First-principles data

formula, space group, theory, maximum squared thickness-shear coupling factor [%], "maximum e31,f [C/m²]", "maximum harvesting FOM (e31,f)²/(ε_0ε_r) [GPa]"
GeSe2Sr, No. 26, r2SCAN+rVV10 and r2SCAN, 1.5, 0.32, 0.36
cubic K2O3Sn2, -, r²SCAN, 0.1, 0.04, 0.02
ordered Mg0.5Cd0.5Te, No. 160, r2SCAN+rVV10 and r2SCAN, 1.2, 0.14, 0.3
GeO2, No. 5, r²SCAN, 4.0, 0.26, 1.4
BaNdCuO2(BO3), P4bm, r2SCAN and HSE06, 3.4, 0.36, 0.8
K2VO(P2O7), P4bm, r2SCAN+U and HSE06, 4.4, 0.14, 0.44
Ba3La4O9, No. 146, r²SCAN, 1.5, 0.42, 0.6
Au2CaF8, No. 97, r²SCAN, 0.0, 0.01, 0
O2Sb, No. 33, r²SCAN, 2.8, 0.67, 2.5
Ba2ZnHfS5, Cmc21, r2SCAN+rVV10 and r2SCAN, 0.3, 0.19, 0.3
N10Si7Sr, No. 7, r²SCAN, 0.9, 0.68, 2.9
chalcopyrite As2MgSi, -, r²SCAN, 0.5, 0.18, 0.3